According to r²SCAN, CuGaAl in P4/nmm has a cell volume V of 94.26 Å³ and a number of formula units Z of 2.